Calculated properties

- Na2CdGe2S6 (Cc): r2SCAN shifted to the HSE06 gap refractive index at 589 nm (at 40° from a) 2.22, refractive index at 589 nm (at 48° from c) 2.24, refractive index at 589 nm (along b) 2.25
- MgZnPb2Br8 (C2/m): SevenNet-l3i5+D3(BJ) (machine-learned potential) energy of formation -1.22 eV per atom
- W2Al3 (P4/m): PET-MAD-S 1.6 (machine-learned potential) bulk modulus 161 GPa
- Cs3NaU2Te6 (C2/m): r2SCAN+rVV10 site moments (U) 2.24 μB
- K2BaSrI6 (R3): WC (remark: doubtful: it includes the strain energy of another functional's geometry) energy of formation -1.80 eV per atom
- Ta4CN3(111) (Pm-3m), outermost layer half a layer of Ta, subsurface CN3: DFT (r2SCAN) work function 4.31 eV
- amorphous B11Cr16Fe73: DFT (r2SCAN) (remark: a learned potential made the glass; this method failed its lab check) vibrational thermal conductivity at 300 K 0.95 W/(m K)
- NiRh4 (Immm): r2SCAN + spin-orbit coupling spin magnetisation 0.30 T
- AgZn2AlTe4 (I-42m): r2SCAN+rVV10 energy of formation -0.46 eV per atom
- Al4B2N4AsP (Cm): PET-OMat-S (machine-learned potential) energy of formation -0.78 eV per atom
- La9In5S21 (R3): DFT (r2SCAN) mean electron mass 2.70 electron masses
- La2NiIr4Ga3 (P-4m2): DFT (r2SCAN) plasma frequency 2.89 eV, rms Fermi velocity 3.24 ×10⁵ m/s, resistivity times mean free path 20.9 ×10⁻¹⁶ Ω m², lowest plasma frequency 1.70 eV, highest plasma frequency 3.34 eV, resistivity times mean free path along best axis 16.0 ×10⁻¹⁶ Ω m²